{"formula": "AuSe6Cl2", "sg": "P-1", "xc": "rev-vdW-DF2", "unit cell volume (Z = 1) [Å³]": 226.8}
{"formula": "AlFe3Lu2", "sg": "R-3m", "xc": "r2SCAN", "conventional cell volume (hexagonal axes, 18 atoms) [Å³]": 295.4}
{"formula": "AlIn4AsSb4", "sg": "R3m", "xc": "TM", "unit cell volume (hexagonal axes) [Å³]": 959.1, "number of formula units Z": 3}
{"formula": "CaCl2", "sg": "P42/mnm", "xc": "PBE", "unit-cell volume (6 atoms) [Å³]": 174.9}
{"formula": "PdRb4Sb4", "sg": "C2/m", "xc": "r2SCAN+rVV10", "unit cell volume [Å³]": 662.9, "number of formula units Z": 2, "volume per atom [Å³]": 36.83}
{"formula": "Cu2RuTa", "sg": "I4/mmm", "xc": "PBEsol", "unit-cell volume (8 atoms) [Å³]": 106.8, "volume per atom [Å³]": 13.35}
{"formula": "Mg5Na", "sg": "P6/mmm", "xc": "LDA+U", "volume of the conventional unit cell (Z = 1) [Å³]": 153.3, "volume per atom [Å³]": 25.55}
{"formula": "InCo2", "sg": "C2/m", "xc": "PBEsol", "conventional cell volume [Å³]": 163.4, "number of formula units Z": 4, "volume per atom [Å³]": 13.62}